DFT results

compound	space group	functional	thermal expansion at 300 K (a) [ppm/K]	thermal expansion at 300 K (b) [ppm/K]	thermal expansion at 300 K (c) [ppm/K]	experiment
orthorhombic zinc silicon nitride	Pna21, orthorhombic	r2SCAN	3.4	6.0	3.4	-
hexagonal Bi2Ge3O9	P63/m, hexagonal	r2SCAN	8.0	8.0	-2.5	-
tetragonal Cu3AsS4	I-42m, tetragonal	r2SCAN	13.3	13.3	11.1	Cu3AsS4 (enargite, Pmn21): linear thermal expansion coefficient 3.2 10⁻⁶/K, linear thermal expansion coefficient 3.2 10⁻⁶/K (300 K)
tetragonal ordered AlSb0.5As0.5	I-42d, tetragonal	r2SCAN+rVV10	4.7	4.7	4.2	-
Hf5Al2C3	R-3m	r2SCAN	6.4	6.4	7.4	-
4H-Ge	P63/mmc	r2SCAN	6.5	6.5	6.6	Ge (Fd-3m): linear thermal expansion coefficient 5.6 10⁻⁶/K (273 to 373 K); Ge (diamond, Fd-3m): linear thermal expansion coefficient 5.8 10⁻⁶/K
orthorhombic Ta5B6	Cmmm, orthorhombic	r2SCAN	3.9	5.7	5.8	-